Calculated properties

Bi$_2$TiO$_5$ (space group Cmc2$_1$, orthorhombic) was studied in DFT (r2SCAN), where its mean Bader basin volume (Bi) equals 19.5 Å³, its mean Bader basin volume (Ti) equals 8.4 Å³ and its mean Bader basin volume (O) equals 15.4 Å³. Within DFT (r2SCAN), Sc2Hf2N3 (space group C2/m) is found to have an absorption of a small sphere in water (400 to 700 nm) of 24 μm²/μm³ and an absorption of a small sphere in water (700 to 1350 nm) of 6.9 μm²/μm³. NdNiAl$_2$ (space group Cmcm, orthorhombic) was studied in mBEEF, where its density of states within about 0.2 eV of the Fermi level equals 0.848 states/eV per atom, its spin polarisation near the Fermi level equals 33.76 % and its largest spin moment on one atom equals 3.044 μB. AlGa$_2$As$_2$Sb (space group P3m1, trigonal) was studied in DFT (r2SCAN), where its density equals 4.862 g/cm³, its mean distance to the nearest neighbour equals 2.487 Å, its lattice constant a equals 4.131 Å, its lattice constant c equals 10.12 Å and its mean distance from the Al site to its 4 nearest neighbours equals 2.557 Å. Within DFT (r2SCAN), Ni$_2$CuAl (space group P4/mmm, tetragonal) is found to have a states at the Fermi level of 0.23 per eV per atom. CsUO$_3$Cl (space group P2$_1$/m, monoclinic) was studied in DFT (r2SCAN), where its theoretical band gap equals 2.10 eV. a (01$\bar{1}$2)-oriented CaIn$_2$HfO$_6$ surface (space group R3, rhombohedral) (terminated by 2 O, with CaHf beneath, from the bulk band edges) was studied in hybrid DFT (HSE06), where its surface electron affinity equals 2.20 eV. PdPtS$_2$ (space group I4$_1$22, tetragonal) was studied in PET-OMAD-S (machine-learned potential), where its bulk modulus equals 118 GPa. Free holes in Cu$_2$HfTe$_3$ (space group C2/m, monoclinic) was studied in r2SCAN+SOC (remark: The undoped crystal's own electrons and holes change the coefficient by 10 μV/K or more up to 10¹⁹ per cm³ at 300 K, up to 10¹⁹ at 600 K and up to 10²⁰ at 900 K, and the second set's often at heavier doping and lower temperature too. Those values, of which some even have their sign reversed, hang on the gap, and on giving electrons and holes the same relaxation time. r2SCAN usually makes a gap too narrow. HSE06 gives these bands a gap of 0.41 eV), where its Seebeck coefficient at 300 K (doping 1e+18 per cm³) equals 120 μV/K, its Seebeck coefficient at 300 K (doping 1e+19 per cm³) equals 178 μV/K, its Seebeck coefficient at 300 K (doping 1e+20 per cm³) equals 60 μV/K and its Seebeck coefficient at 300 K (doping 1e+21 per cm³) equals 29 μV/K. the Mo(110)/Bi$_2$O$_2$Se(112) interface was studied in r2SCAN+rVV10, where its shortest distance across equals 1.99 Å. Free holes in ZnV$_2$O$_6$ (space group P$\bar{1}$, triclinic) was studied in r2SCAN+SOC, where its highest power factor over relaxation time (300 K) equals 12 ×10¹⁰ W/(m K² s), its highest power factor over relaxation time (600 K) equals 17 ×10¹⁰ W/(m K² s) and its highest power factor over relaxation time (900 K) equals 18 ×10¹⁰ W/(m K² s). Ba$_2$SrPbS$_4$ (space group Imma, orthorhombic) was studied in r2SCAN+rVV10, where its volume equals 29.6 Å³/atom. Within hybrid DFT (HSE06), ordered Mg$_{0.2}$Hg$_{0.4}$Cd$_{0.4}$Se (space group I$\bar{4}$m2, tetragonal) is found to have a theoretical band gap of 0.97 eV. V$_7$B$_4$C$_4$ (space group Immm, orthorhombic) was studied in DFT (r2SCAN), where its elastic constant (C11) equals 618 GPa, its elastic constant (C12) equals 170 GPa, its elastic constant (C13) equals 123 GPa, its elastic constant (C22) equals 545 GPa, its elastic constant (C23) equals 160 GPa and its elastic constant (C33) equals 624 GPa. (SiO$_2$)$_{0.947}$(P$_2$O$_5$)$_{0.053}$ glass was studied in r2SCAN with HSE06's shift (remark: a learned potential made the glass), where its theoretical Tauc gap equals 8.060 eV and its refractive index at 633 nm equals 1.489. Within DFT (LDA), WO$_2$F$_2$ (space group Cmcm, orthorhombic) is found to have a lowest optical phonon at the zone centre (negative if imaginary) of 53.97 cm⁻¹.